Cl6 Rb1 Ti1 Zn1 [#5] | r2SCAN+U+rVV10 | electron effective mass mn* (density of states) 19 m_e | effective density of states in the conduction band at room temperature 2.1e+21 per cm³ | E(next same-spin CB) − E(lowest CB) 0.07 eV | effective hole mass for density of states calculations 18 m_e | NV (300 K) 1.9e+21 per cm³ | separation of the two highest valence bands in the VBM spin channel 1.53 eV